## LaYAg2 (P4/mmm)
r2SCAN results
magnetic moment: 0.0 μB/atom

## Ba2CuF6 (I4/mmm)
r2SCAN results
magnetic moment: 0.0 μB/atom

## Bi2ZnVO6 (Cm)
r2SCAN+U results
magnetic moment: 0.0 μB/atom

## VO2F (Cc)
r2SCAN results
magnetic moment: 0.0 μB/atom